Calculated properties

DFT-r2SCAN run on ordered V2In0.5Ga0.5 (C2/m, no. 12) finished: lowest optical phonon at the zone centre (negative if imaginary) = 123.2 cm⁻¹